r2SCAN meta-GGA predicts that PdCs2O2 [Immm] has a unit cell volume of 204.6 Å³ and a number of atoms in the cell of 10.
OFR2 gives Zn2AuCaGe [I4mm] a unit-cell volume of 189.0 Å³ and a number of formula units Z of 2.
r2SCAN meta-GGA predicts that MoCa3O6 [P21/c] has a unit-cell volume of 255.6 Å³, a number of atoms in the cell of 20 and a volume per atom of 12.78 Å³.
DFT (PBEsol) gives Zr3LuN4 [Pm-3m] a cell volume (Z = 1) of 96.01 Å³.
DFT (PBE) gives MgLi2I4 [Fd-3m] a unit cell volume of 1864 Å³ and a number of formula units Z of 8.
SCAN gives BiFeV [F-43m] a unit cell volume of 200.7 Å³, a number of formula units Z of 4 and a volume per atom of 16.72 Å³.
SG4 gives Tl4Hg2SeO [P2/m] a unit cell volume (Z = 1) of 217.4 Å³.
MACE-MPA-0 (machine-learned potential) gives Fe4NiPt3 [I4/mmm] a cell volume of 216.2 Å³, a number of formula units Z of 2 and a volume per atom of 13.51 Å³.
DFT (PBE) gives Sn5SbAs6 [Cm] a cell volume (24 atoms) of 628.3 Å³.
r2SCAN meta-GGA predicts that Zn2PN3 [Imm2] has a unit cell volume (12 atoms) of 124.9 Å³.
DFT (PBEsol) predicts that Ru3HfN4 [Pm-3m] has a unit-cell volume (8 atoms) of 81.10 Å³.
r2SCAN meta-GGA predicts that Hg3SrNa4F12 [Im-3] has a unit cell volume of 564.0 Å³ and a number of atoms in the cell of 40.
DFT (PBE) gives Mn2BiPO6 [R3m] a unit cell volume (hexagonal axes) of 399.8 Å³, a number of formula units Z of 3 and a volume per atom of 13.33 Å³.
r2SCAN meta-GGA gives Sn4Pd2LaBa [Amm2] a volume of the unit cell (Z = 2) of 426.7 Å³.
r²SCAN+rVV10 gives SrGeSe2 [Pmn21] a cell volume of 218.4 Å³ and a number of formula units Z of 2.
rev-vdW-DF2 gives ruthenium diselenide [P63/mmc] a conventional cell volume (6 atoms) of 121.4 Å³ and a volume per atom of 20.23 Å³.